First-principles data

With mBJ, we obtain for TlAlSe$_2$ in I4/mcm, tetragonal (+0.75% biaxial strain in the (100) plane) a computed direct gap E$_g$,dir of 1.061 eV. With DFT-LDA, we obtain for ZrTiS2 in P4mm an electronic DOS in a window of about ±0.2 eV centered on the Fermi energy of 0.773 states/eV per atom and a Fermi-surface average of v$_F$ of 4.182 10⁵ m/s. Calculations on RuNiPt$_2$ in P4/mmm, tetragonal with PET-OMat-S (machine-learned potential) yield a G$_H$ of 98.12 GPa, an E$_{Hill}$ of 258.9 GPa, a stiffness matrix element C11 of 328.1 GPa, a stiffness matrix element C12 of 204.2 GPa, a stiffness matrix element C13 of 185.9 GPa and a stiffness matrix element C33 of 344.5 GPa. Calculations on IrRhCu$_2$ in P3m1, trigonal with PET-OMat-S (machine-learned potential) yield a frequency of the lowest Γ-point optical mode (negative values denote imaginary frequencies) of 77.97 cm^-1. Calculations on chalcopyrite silver gallium disulfide with DFT (PBEsol) (remark: doubtful) yield a ρ of 4.796 g/cm³, a unit cell dimension c of 10.49 Å and an average distance from the Ga site to its 4 nearest neighbors of 2.287 Å. Experiment gives it a density of 4.72 g/cm³ (chalcopyrite, X-ray) and c = 10.28 Å. Calculations on LiCo$_2$O$_4$ in I4$_1$/amd, tetragonal with r2SCAN+U yield a cell volume per atom of 9.0 A^3/atom. Calculations on In$_2$MnFeO$_6$ in P$\bar{6}$m2, hexagonal (+2.25% shear strain between [0001] and [1-100]) with DFT (PBE) yield a computed band gap E$_g$ of 0.00 eV. Calculations on ZrRh$_6$SiB$_3$ in P$\bar{6}$m2, hexagonal with r2SCAN meta-GGA yield a formation energy per atom of -0.52 eV/atom.